First-principles data

Formula, Symmetry, Theory, Remark, Result
BaI2, "Fm-3m, No. 225", r²SCAN, -, unit cell volume 576.8 Å³; number of atoms in the cell 12; volume per atom 48.07 Å³
CsAu2F7, C2/c, r²SCAN, -, volume of the conventional unit cell (Z = 4) 755.2 Å³
PtAgCu, "P3m1, No. 156", EAM (force field), -, unit cell volume (Z = 1) 43.12 Å³
HgN2, "C2/m, No. 12", PBEsol, doubtful: two programs disagree under PBEsol, unit-cell volume (Z = 2) 153.4 Å³